Simulation summary

With r2SCAN+rVV10, we obtain for C13H14AgBF4N2S2 (P-1) an energy above the hull (EAH) of 185 meV/atom, a cohesive energy of the solid of 4.82 eV/atom and a D_calc of 2.04 g/cm^3. With r2SCAN+rVV10, we obtain for RbBe2ScCl8 (R-3) an energy above the hull (EAH) of 31 meV/atom, a cohesive energy of the solid of 4.02 eV/atom and a D_calc of 2.59 g/cm^3. Calculations on C14H10O10 (P-1) with r2SCAN+rVV10 yield an energy above the hull (EAH) of 151 meV/atom, a cohesive energy of the solid of 5.32 eV/atom and a D_calc of 1.90 g/cm^3. Calculations on AgHgPO4 (Fdd2) with r2SCAN yield an energy above the hull (EAH) of 9 meV/atom, a cohesive energy of the solid of 3.99 eV/atom, a D_calc of 6.99 g/cm^3 and a formation enthalpy with spin-orbit coupling of -1.405 eV/atom. Calculations on Tl4PuS4 (C2/m) with r2SCAN+rVV10 yield an energy above the hull (EAH) of 0.0 meV/atom, a cohesive energy of the solid of 3.76 eV/atom, a D_calc of 7.97 g/cm^3 and a formation enthalpy with spin-orbit coupling of -0.887 eV/atom. Calculations on KAtBr2 (R-3m) with r2SCAN+rVV10 yield an energy above the hull (EAH) of 58 meV/atom, a D_calc of 3.67 g/cm^3 and a formation enthalpy with spin-orbit coupling of -1.040 eV/atom. With r2SCAN, we obtain for LaAuO2 (P63/mmc) an energy above the hull (EAH) of 62 meV/atom, a cohesive energy of the solid of 5.63 eV/atom, a D_calc of 7.88 g/cm^3 and a formation enthalpy with spin-orbit coupling of -2.362 eV/atom. Calculations on Zn7Mo6O24 (P-1) with r2SCAN+U yield an energy above the hull (EAH) of 65 meV/atom and a D_calc of 4.61 g/cm^3.